Calculated properties

| compound | space group | case | theory | remark | result |
|---|---|---|---|---|---|
| P4/mmm TiAlN2(001) [rock salt (100)] on I-43m Ca4Al6O13(100) | - | - | r²SCAN+rVV10 | - | minimum interfacial distance 1.83 angstrom; interfacial dipole shift 1.26 eV |
| Ga2PdMgCa | Imm2, no. 44 | - | r2SCAN meta-GGA | metallic, and in good metals electrons carry most of the heat | bulk modulus divided by modulus of rigidity 3.24; longitudinal wave speed c_L 4.28 km/s; shear-wave speed c_s 2.00 km/s; average sound velocity 2.25 km/s; θ_D 246 K; minimum lattice thermal conductivity κ_min 0.62 W/mK |
| manganese mononitride(1 1 0) surface | I4/m, no. 87 | thickness t = 15.8 Å | HSE12 | doubtful | surface electron affinity (EA) 5.65 eV |
| CoFe6Si | P4/mmm, no. 123 | - | r²SCAN+rVV10 | - | max. atomic moment 2.65 Bohr magnetons; volume magnetization μ_0M 2.18 T; absolute value of the spin polarization at E_F 34 %; magnetic energy difference ΔE = E_other − E_FM (lowest-energy other order) 69 meV per magnetic atom |
| AgRh2B | R-3m, no. 166 | - | r2SCAN meta-GGA | - | product of resistivity and electron mean free path along the least favourable axis 13.0 ×10⁻¹⁶ Ω m² |
| Hf3RhO | Cmcm | - | r2SCAN meta-GGA | - | elastic modulus c11 285 GPa; elastic modulus c12 136 GPa; elastic modulus c13 127 GPa; elastic modulus c22 261 GPa; elastic modulus c23 127 GPa; elastic modulus c33 305 GPa |
| LaRbSSe | R3m, no. 160 | - | DFT (PBEsol) | - | frequency of the lowest Γ-point optical mode (negative values denote imaginary frequencies) 67.48 cm⁻¹; isotropic average of the lattice thermal conductivity tensor at 300 K 2.567 W/mK; κ_L perpendicular to c at 300 K 3.106 W/mK; c-axis κ_lat at 300 K 1.488 W/mK; isotopically pure lattice thermal conductivity κ_pure at 300 K, averaged over x, y and z 2.595 W/mK; mean high-frequency relative permittivity 5.114 |
| La2OS2 | Pnma, no. 62 | - | r2SCAN meta-GGA | - | square root of the per-axis mean-square displacement (MSD) of La at 298 K 0.087 angstrom; square root of the per-axis mean-square displacement (MSD) of O at 298 K 0.089 angstrom; square root of the per-axis mean-square displacement (MSD) of S at 298 K 0.099 angstrom |
| Al5CoTi2 | C2/m, no. 12 | - | DFT (PBEsol) | - | elastic Debye temperature θ_D 527.0 K |
| Ag2S2O7 | P-1 | - | r2SCAN meta-GGA | - | average Bader charge of Ag 0.81 e; average Bader charge of S 3.97 e; average Bader charge of O -1.36 e |
| C8H20I4N2O2Pb | C2/c, no. 15 | - | r²SCAN+rVV10 | - | EFG V_zz (O) -19.0 ×10²¹ V/m²; asymmetry parameter of the electric field gradient at O 0.85; size of the O NMR quadrupolar coupling C_Q 11.8 MHz; highest zero-field quadrupole resonance frequency of the O nuclei 3.18 MHz |
| La2FeGa6 | Fm-3m | - | r2SCAN meta-GGA | - | volume dependence of the magnetic moment, ∂ln m/∂ln V 0.75; bulk modulus 76.4 GPa |